Computed values

- BaB3C2N (C2/c, no. 15): r²SCAN total spin moment 0.00 μB per formula unit